Calculated properties

CuInHfS₄ in Imma, Vac_Cu center, Δμ at the growth limit of lowest defect ΔH_f | r2SCAN with HSE06 band edges | energy of formation for net charge +1 with the electron chemical potential at the VBM 1.61 eV | energy of formation for net charge 0 with the electron chemical potential at the VBM 0.96 eV | energy of formation for net charge -1 with the electron chemical potential at the VBM 0.98 eV
IrPTe in Pbca, Si_P center, Δμ at the growth limit of lowest defect ΔH_f | r2SCAN with HSE06 band edges | energy of formation for net charge 0 with the electron chemical potential at the VBM 1.20 eV | energy of formation for net charge -1 with the electron chemical potential at the VBM 1.21 eV
Ga5As3Se3 in Pmm2, C on As's site, site 1c at 0.5 0 0.25, in the growth that favours it most | r2SCAN+rVV10 with HSE06 band edges | energy of formation for net charge 0 with the electron chemical potential at the VBM 2.19 eV | energy of formation for net charge -1 with the electron chemical potential at the VBM 2.27 eV
Ba₃ZnPtO₆ in R3̄c, Zn_Pt center, Δμ at the growth limit of lowest defect ΔH_f | r2SCAN with HSE06 band edges (remark: further charges may be stable) | energy of formation for net charge 0 with the electron chemical potential at the VBM 2.96 eV | energy of formation for net charge -1 with the electron chemical potential at the VBM 3.16 eV | energy of formation for net charge -2 with the electron chemical potential at the VBM 4.29 eV
SrThBr₆ in Pmma, Y_Th center, Δμ at the growth limit of lowest defect ΔH_f | r2SCAN+rVV10 with HSE06 band edges (remark: further charges may be stable) | energy of formation for net charge 0 with the electron chemical potential at the VBM 1.44 eV | energy of formation for net charge -1 with the electron chemical potential at the VBM 2.34 eV
BaSr₂MgSi₂O₈ in P3̄m1, Al_Si center, Δμ at the growth limit of lowest defect ΔH_f | r2SCAN with HSE06 band edges | energy of formation for net charge +2 with the electron chemical potential at the VBM 1.69 eV | energy of formation for net charge +1 with the electron chemical potential at the VBM 1.66 eV | energy of formation for net charge 0 with the electron chemical potential at the VBM 1.74 eV | energy of formation for net charge -1 with the electron chemical potential at the VBM 2.91 eV
Bi14O16(SeO4)5 in C2, interstitial O, in equilibrium with the phases into which the crystal would decompose | r2SCAN with HSE06 band edges (remark: further charges may be stable) | energy of formation for net charge +1 with the electron chemical potential at the VBM 0.15 eV | energy of formation for net charge 0 with the electron chemical potential at the VBM 1.12 eV | energy of formation for net charge -1 with the electron chemical potential at the VBM 2.84 eV | energy of formation for net charge -2 with the electron chemical potential at the VBM 4.17 eV
AgGa2AsSe2 in I-4m2, Se on As's site, in the growth that favours it most | r2SCAN+rVV10 with HSE06 band edges | energy of formation for net charge +1 with the electron chemical potential at the VBM -0.10 eV | energy of formation for net charge 0 with the electron chemical potential at the VBM 0.80 eV
SrSnS3 in Pnma, S on Sn's site, in the growth that favours it most | r2SCAN with HSE06 band edges (remark: further charges may be stable) | energy of formation for net charge +2 with the electron chemical potential at the VBM 0.18 eV | energy of formation for net charge 0 with the electron chemical potential at the VBM 2.05 eV
HfS2 in Fd-3m, Ta on Hf's site, in the growth that favours it most | r2SCAN with HSE06 band edges (remark: further charges may be stable) | energy of formation for net charge +1 with the electron chemical potential at the VBM -0.89 eV | energy of formation for net charge -1 with the electron chemical potential at the VBM 2.26 eV | energy of formation for net charge -2 with the electron chemical potential at the VBM 4.38 eV
BaZn₂O₃ in Immm, Oᵢ center, Δμ at the growth limit of lowest defect ΔH_f | r2SCAN with HSE06 band edges | energy of formation for net charge 0 with the electron chemical potential at the VBM 2.39 eV | energy of formation for net charge -1 with the electron chemical potential at the VBM 4.23 eV | energy of formation for net charge -2 with the electron chemical potential at the VBM 5.98 eV
2H-MoSe₂, Seᵢ center, Δμ at the growth limit of lowest defect ΔH_f | r2SCAN+rVV10 with HSE06 band edges (remark: further charges may be stable) | energy of formation for net charge 0 with the electron chemical potential at the VBM 3.63 eV | energy of formation for net charge -1 with the electron chemical potential at the VBM 5.09 eV | energy of formation for net charge -2 with the electron chemical potential at the VBM 6.23 eV
Cd₄TeSeS₂ in I4̄2m, F_Se center, Δμ at the growth limit of lowest defect ΔH_f | r2SCAN+rVV10 with HSE06 band edges | energy of formation for net charge +1 with the electron chemical potential at the VBM -0.12 eV | energy of formation for net charge 0 with the electron chemical potential at the VBM 1.27 eV | energy of formation for net charge -1 with the electron chemical potential at the VBM 2.46 eV
Pb₃GeO₅ in P2₁, Oᵢ center, Δμ at the growth limit of lowest defect ΔH_f | r2SCAN with HSE06 band edges (remark: further charges may be stable) | energy of formation for net charge +2 with the electron chemical potential at the VBM 0.36 eV | energy of formation for net charge +1 with the electron chemical potential at the VBM 1.08 eV | energy of formation for net charge 0 with the electron chemical potential at the VBM 1.82 eV | energy of formation for net charge -2 with the electron chemical potential at the VBM 4.71 eV
MgZn2N2 in P-3m1, Fe on Mg's site, in equilibrium with the phases into which the crystal would decompose | r2SCAN with HSE06 band edges (remark: further charges may be stable) | energy of formation for net charge 0 with the electron chemical potential at the VBM 1.45 eV | energy of formation for net charge -1 with the electron chemical potential at the VBM 3.87 eV
La₄N₂Se₃ in C2/c, Zr_La center, 8f site at (0.16, 0.42, 0.57), most favorable growth conditions for the defect | r2SCAN+rVV10 with HSE06 band edges (remark: further charges may be stable) | energy of formation for net charge +1 with the electron chemical potential at the VBM -0.62 eV | energy of formation for net charge -1 with the electron chemical potential at the VBM 4.46 eV
Na₂Ca₃Si₆O₁₆ in P1̄, Al_Si center, 2i site at (0.11, 0.9, 0.86), under the growth conditions most favorable for the defect | r2SCAN with HSE06 band edges (remark: further charges may be stable) | energy of formation for net charge 0 with the electron chemical potential at the VBM 1.84 eV | energy of formation for net charge -1 with the electron chemical potential at the VBM 3.87 eV
In₂TeSe₄ in I4/m, Vac_Te center, Δμ at the growth limit of lowest defect ΔH_f | r2SCAN+rVV10 with HSE06 band edges | energy of formation for net charge +2 with the electron chemical potential at the VBM 0.99 eV | energy of formation for net charge 0 with the electron chemical potential at the VBM 1.73 eV | energy of formation for net charge -2 with the electron chemical potential at the VBM 3.28 eV
Sc3Ga5O12 in Ia-3d, F on O's site, in the growth that favours it most | r2SCAN with HSE06 band edges (remark: further charges may be stable) | energy of formation for net charge +1 with the electron chemical potential at the VBM -2.75 eV
BaLaAuSeS₂ in Cmcm, Vac_Au center, Δμ at the growth limit of lowest defect ΔH_f | r2SCAN+rVV10 with HSE06 band edges (remark: further charges may be stable) | energy of formation for net charge +1 with the electron chemical potential at the VBM 1.36 eV | energy of formation for net charge 0 with the electron chemical potential at the VBM 1.13 eV | energy of formation for net charge -1 with the electron chemical potential at the VBM 1.22 eV
NZP-type SrZr₄(PO₄)₆, Li_Sr center, Δμ at the growth limit of lowest defect ΔH_f | r2SCAN with HSE06 band edges (remark: further charges may be stable) | energy of formation for net charge +1 with the electron chemical potential at the VBM 2.10 eV | energy of formation for net charge 0 with the electron chemical potential at the VBM 1.59 eV | energy of formation for net charge -1 with the electron chemical potential at the VBM 2.97 eV
Mg₂SeS in P3m1, Hᵢ center, Δμ at the growth limit of lowest defect ΔH_f | r2SCAN with HSE06 band edges | energy of formation for net charge +1 with the electron chemical potential at the VBM -0.21 eV | energy of formation for net charge 0 with the electron chemical potential at the VBM 2.79 eV | energy of formation for net charge -1 with the electron chemical potential at the VBM 4.37 eV
ZrNBr in R-3m, Se on Br's site, in the growth that favours it most | r2SCAN+rVV10 with HSE06 band edges (remark: further charges may be stable) | energy of formation for net charge +2 with the electron chemical potential at the VBM 1.75 eV | energy of formation for net charge +1 with the electron chemical potential at the VBM 1.67 eV | energy of formation for net charge 0 with the electron chemical potential at the VBM 1.49 eV | energy of formation for net charge -1 with the electron chemical potential at the VBM 2.18 eV
CsTa3O6(SeO3)2 in P-3m1, interstitial H, in the growth that favours it most | r2SCAN with HSE06 band edges (remark: further charges may be stable) | energy of formation for net charge +1 with the electron chemical potential at the VBM -2.20 eV | energy of formation for net charge -1 with the electron chemical potential at the VBM 5.79 eV